AgAuCuZn2 (Cmcm); r2SCAN; optical absorption per unit volume of a small spherical particle in water between 400 and 700 nm 21 μm²/μm³; optical absorption per unit volume of a small spherical particle in water between 700 and 1350 nm 1.3 μm²/μm³